Compound, Space group, Functional, Remark, Result, experiment
Ca3Ga2N4, C2/c, first-order quasi-harmonic phonons in HSE06 (with r2SCAN's k-mesh correction), -, "K_R (300 K, HSE06) 109.5 GPa; HSE06 average coefficient of linear thermal expansion between 300 and 1000 K 11.4 ×10⁻⁶ K⁻¹; HSE06 direction-averaged linear CTE at 300 K 10.0 ×10⁻⁶ K⁻¹; mode-averaged Gruneisen parameter ⟨γ⟩ from HSE06 at T = 300 K 1.39; HSE06 isobaric heat capacity at 300 K 181.8 J/(mol K); HSE06-calculated thermal pressure slope α_V·K_T at 300 K 3.37 MPa/K", -
magnesium monosulfide (MgS), R3m, DFT (r2SCAN), -, isotropically averaged linear thermal expansion coefficient (TEC) at 300 K 5.570 ×10⁻⁶ K⁻¹; mean Gruneisen parameter ⟨γ⟩ (300 K) 0.635; C_p at 300 K 43.72 J/(mol K); entropy S at T = 298.15 K 49.08 J/(mol K), "MgS (Fm-3m): heat capacity = 10.887 cal/(mol K) (298 K), standard entropy = 50.36 J/(mol K) (298 K); MgS (cubic, Fm-3m): linear thermal expansion coefficient = 14.6 10⁻⁶/K"
titanium trialuminide (TiAl3), I4/mmm, DFT (r2SCAN), -, vib. entropy (50 K) 1.6 J/(mol K); vib. entropy (100 K) 14.4 J/(mol K); vib. entropy (200 K) 53.2 J/(mol K); vib. entropy (298 K) 85.2 J/(mol K); vib. entropy (600 K) 149.6 J/(mol K); vib. entropy (1000 K) 199.6 J/(mol K), "TiAl3 (γ, I4/mmm): standard entropy = 94.6 J/(mol K) (298 K)"
ZrTi2Te, Cmcm, DFT (r2SCAN), -, ΔE_hull 4 meV per atom; cohesive energy per atom 4.85 eV per atom; DOS(E_F) 0.59 per eV per atom; γ_bare 5.56 mJ/(mol K²); density 6.57 g/cm3; energy of formation including the spin-orbit interaction -0.512 eV per atom, -
Ti4VRu3, Pmmm, DFT (r2SCAN), -, ΔE_hull 0.0 meV per atom; cohesive energy per atom 5.94 eV per atom; DOS(E_F) 0.46 per eV per atom; γ_bare 8.64 mJ/(mol K²); density 7.70 g/cm3, -
niobia (Nb2O5), P212121, DFT (r2SCAN), -, vib. entropy (50 K) 9.8 J/(mol K); vib. entropy (100 K) 34.3 J/(mol K); vib. entropy (200 K) 88.2 J/(mol K); vib. entropy (298 K) 135.1 J/(mol K); vib. entropy (600 K) 237.3 J/(mol K); vib. entropy (1000 K) 321.3 J/(mol K), "Nb2O5 (high-temperature form, P2/m): standard entropy = 32.8 cal/(mol K) (298 K)"
LaNiRh, Imma, DFT (r2SCAN), -, ΔE_hull 26 meV per atom; cohesive energy per atom 5.21 eV per atom; DOS(E_F) 0.65 per eV per atom; γ_bare 4.56 mJ/(mol K²); density 9.56 g/cm3, -
PtS2Se4Ti2, P3m1, PBEsol+DMFT, -, γ 3.951 mJ/(mol K²), -
Sc2Ni12P7, P-6, DFT (r2SCAN), -, ΔE_hull 0.0 meV per atom; cohesive energy per atom 4.97 eV per atom; DOS(E_F) 0.52 per eV per atom; γ_bare 25.8 mJ/(mol K²); density 6.82 g/cm3, -
Al2CTe, I-42d, PET-OMAD-S (machine-learned potential), -, lowest zone-centre optic mode frequency (negative when imaginary) 114.1 1/cm; isotropically averaged linear thermal expansion coefficient (TEC) at 300 K 4.921 ×10⁻⁶ K⁻¹; mean Gruneisen parameter ⟨γ⟩ (300 K) 0.778; C_p at 300 K 79.68 J/(mol K); entropy S at T = 298.15 K 90.84 J/(mol K), -
Y5Zr, Amm2, DFT (r2SCAN), -, ΔE_hull 85 meV per atom; cohesive energy per atom 4.30 eV per atom; DOS(E_F) 1.16 per eV per atom; γ_bare 16.44 mJ/(mol K²); density 4.72 g/cm3, -
O5PRu2, I41/amd, PBEsol+DMFT, -, γ 2.536 mJ/(mol K²), -
AsCa3N, Pnma, "a learned potential, harmonic, at constant volume, without any electrons' part, on a structure that the potential relaxed and DFT didn't", -, harmonic heat capacity at 298 K by a learned potential 111.5 J/(mol K), -
CaGe2Mg, Pnma, "PET-MAD, harmonic, at constant volume, on a structure that the potential relaxed and DFT didn't", -, harmonic heat capacity at 298 K by a learned potential 94.0 J/(mol K), -
non-crystalline Si26.1Mg15.3O41N17.6, -, r2SCAN+rVV10, a learned potential made the glass, vibrational entropy at 300 K 1.62 k_B per atom; vibrational zero-point energy 96.7 meV per atom, -
Ti2InAl, P4/mmm, PBEsol+DMFT, -, γ 12.968 mJ/(mol K²), -
Li3CePa2Se6, C2/m, DFT (r2SCAN), -, ΔE_hull 43 meV per atom; cohesive energy per atom 4.67 eV per atom; DOS(E_F) 0.33 per eV per atom; γ_bare 9.2 mJ/(mol K²); density 6.27 g/cm3; energy of formation including the spin-orbit interaction -1.618 eV per atom, -
Ni2Zn11, I-43m, r2SCAN+DMFT at 600 K with a fixed double counting, -, relative DMFT spectral weight of the magnetic ions at the poorer gap edge (taken as 0 for no gap or a gap set by a wide band) 0.00 %; electronic heat capacity coefficient by DMFT 3.5 mJ/(mol K²), -
NaO2Tl, R-3m, DFT (r2SCAN), -, vib. entropy (50 K) 9.2 J/(mol K); vib. entropy (100 K) 30.8 J/(mol K); vib. entropy (200 K) 72.8 J/(mol K); vib. entropy (298 K) 105.6 J/(mol K); vib. entropy (600 K) 170.4 J/(mol K); vib. entropy (1000 K) 220.4 J/(mol K), -
Cu5Zr, F-43m, DFT (r2SCAN), -, vib. entropy (50 K) 17.4 J/(mol K); vib. entropy (100 K) 65.4 J/(mol K); vib. entropy (200 K) 146.4 J/(mol K); vib. entropy (298 K) 201.0 J/(mol K); vib. entropy (600 K) 302.4 J/(mol K); vib. entropy (1000 K) 378.0 J/(mol K), -
MgPdCuAl, F-43m, DFT (r2SCAN), -, ΔE_hull 35 meV per atom; cohesive energy per atom 3.84 eV per atom; DOS(E_F) 0.28 per eV per atom; γ_bare 2.64 mJ/(mol K²); density 6.39 g/cm3, -
BaCuLaS3, Pnma, r2SCAN+rVV10, -, isochoric heat capacity C_V at T = 50 K 48.0 J/(mol K); isochoric heat capacity C_V at T = 100 K 95.4 J/(mol K); isochoric heat capacity C_V at T = 200 K 130.8 J/(mol K); isochoric heat capacity C_V at T = 298 K 140.4 J/(mol K); isochoric heat capacity C_V at T = 600 K 147.6 J/(mol K); isochoric heat capacity C_V at T = 1000 K 148.8 J/(mol K), -
CrS4V2, C2/m, DFT (r2SCAN), -, ΔE_hull 16 meV per atom; cohesive energy per atom 4.73 eV per atom; DOS(E_F) 0.03 per eV per atom; γ_bare 0.42 mJ/(mol K²); density 4.08 g/cm3, -
TiP-type zirconium monophosphide (ZrP), -, DFT (r2SCAN), -, ΔE_hull 0.0 meV per atom; cohesive energy per atom 6.10 eV per atom; DOS(E_F) 0.31 per eV per atom; γ_bare 1.44 mJ/(mol K²); density 5.42 g/cm3, "density = 5.57 g/cm³ (β, X-ray)"